{"formula": "NiOsY2Ge4", "sg": "Pm, #6", "xc": "r²SCAN+rVV10", "calculated bandgap energy [eV]": 0.0}
{"formula": "NbTaB3", "sg": "Amm2, #38", "case": "1 + 1 superlattice", "xc": "DFT-r2SCAN", "formation enthalpy [eV per atom]": -0.8}
{"formula": "AlNiTa4", "sg": "P4/mcc, #124", "xc": "DFT-r2SCAN", "real part ε1 of the complex permittivity for 633 nm light": 0.25, "imaginary part of the dielectric constant at a wavelength of 633 nm": 26}
{"formula": "Ru3Ti2As2", "sg": "R3m, #160", "xc": "DFT-r2SCAN", "remark": "without LO-TO splitting", "highest phonon wavenumber at q = 0 (without LO–TO splitting) [cm-1]": 288}
{"formula": "MgZr2In5", "sg": "Pbam", "xc": "DFT-r2SCAN", "CIELAB lightness L*": 80, "CIELAB a*": -4, "colour coordinate b*": 1, "metric chroma C*ab": 4}
{"formula": "WTiMo2Te8", "sg": "Pmm2", "xc": "DFT (LDA)", "remark": "doubtful: it includes the strain energy of another functional's geometry", "formation enthalpy [eV per atom]": -0.3}
{"formula": "Sn3MgO4", "sg": "I4mm, #107", "xc": "optB88-vdW", "formation enthalpy [eV per atom]": -1.7}
{"formula": "Co3NiMgO8", "sg": "R-3m, #166", "xc": "r²SCAN+U", "valence band effective density of states Nv at 300 K [cm^-3]": 1.6e+20, "VB1–VB2 splitting in the spin channel of the VBM [eV]": 0.49, "energy separation between the spin-up and spin-down valence-band maxima [eV]": 0.48}
{"formula": "CrFeMgO4", "sg": "P4_122, #91", "case": "at 300 K", "xc": "r²SCAN+U", "intragrain lattice thermal conductivity along a for a grain size of 100 nm [W/m·K]": 14, "phonon thermal conductivity in the b direction inside one 100 nm grain [W/m·K]": 14, "lattice contribution to the thermal conductivity along c within one grain of size 100 nm [W/m·K]": 14}
{"formula": "Y5PdSb2", "sg": "Pnma", "xc": "r²SCAN+rVV10", "net magnetization [T]": 0.065, "P(EF) [%]": 18}
{"formula": "Al4Pd2LaSi", "sg": "P4/nmm, #129", "case": "neutral point defect V_Pd (8-fold site), 32-atom cell, from the pure elements", "xc": "WC", "remark": "doubtful: it includes the strain energy of another functional's geometry", "ΔEf [eV]": 3.1}
{"formula": "Pnma IrSi(011) on P63mc BeO(10-10)", "xc": "r²SCAN+rVV10", "shortest interatomic distance across the interface [Å]": 1.77, "interface dipole [eV]": 0.995}
{"formula": "NaPtRhO4", "sg": "Pnma", "xc": "DFT-r2SCAN", "optical dielectric constant calculated with r2SCAN": 8.47}
{"formula": "PbTl6Cl8", "sg": "R-3, #148", "xc": "r²SCAN+rVV10 shifted to the HSE06 gap", "static index of refraction (electronic only)": 2.10, "electronic dielectric constant": 4.39, "589 nm refractive index": 2.18, "Δn(λ → ∞)": 0.012, "Δn at 589 nm": 0.018, "Abbe number Vd": 17}
{"formula": "SnHfTe3", "sg": "Pnma, #62", "xc": "r²SCAN+rVV10", "minimum Hf–Te interatomic distance [Å]": 2.87, "minimum Sn–Te interatomic distance [Å]": 2.92}
{"formula": "Pm-3m NdHg (110)/P4/mmm MnAl (201) interface", "xc": "r²SCAN+rVV10", "work of separation W_sep [J/m²]": 2.26, "shortest interatomic distance across the interface [Å]": 2.72, "Φ(film) − Φ(substrate) [eV]": -0.981}
{"formula": "HfSc8N6", "sg": "R-3, #148", "xc": "phonons alone in r²SCAN, at 300 K", "r2SCAN electron mean free path at 300 K [nm]": 8.6}
{"formula": "Ga12PdLu4", "sg": "Im-3m, #229", "xc": "DFT-r2SCAN", "electron-phonon resistivity at 300 K [micro-ohm cm]": 26}
{"formula": "P-4m2 InGaAs2 (100) [zincblende (110)] covered by F-43m GaAs (110), lattice match 3", "xc": "DFT-HSE06", "remark": "this method missed its lab check", "VBO (film − the substrate) [eV]": -0.12, "CBO (film − the substrate) [eV]": 0.63}
{"formula": "Sc2Se3", "sg": "P2_1/m, #11", "case": "at 300 K", "xc": "r²SCAN+rVV10", "median mean free path of heat-carrying phonons [nm]": 43, "v_median of heat-carrying phonons [km/s]": 2.3, "median relaxation time of heat-carrying phonons [ps]": 16}
{"formula": "Cr2MgO6", "sg": "Amm2, #38", "xc": "r²SCAN+U", "average vibrational frequency of the magnesium atoms [cm-1]": 322, "average vibrational frequency of the chromium atoms [cm-1]": 407, "average vibrational frequency of the oxygen atoms [cm-1]": 463}
{"formula": "crocoite (CrPbO4)", "xc": "DFT-r2SCAN", "bulk modulus divided by modulus of rigidity": 2.22, "longitudinal elastic wave velocity (vl) [km/s]": 3.55, "transverse sound velocity [km/s]": 1.88, "Debye velocity [km/s]": 2.11, "TD [K]": 256, "κ_min [W/m·K]": 0.68}
{"formula": "Al2GaZr", "sg": "I4/mmm, #139", "case": "at 5 GPa", "xc": "MACE-MPA-0 (machine-learned potential)", "mean atomic volume [Å^3/atom]": 16}
{"formula": "LaI3", "case": "free-standing 2D crystal", "xc": "HISS", "E_vac − E_CBM [eV]": 3.5}